With PBEsol, we obtain for AlInAs2/GaAs (cation first, ε = −1% in GaAs) a size of the barrier's strain of 4.72 %.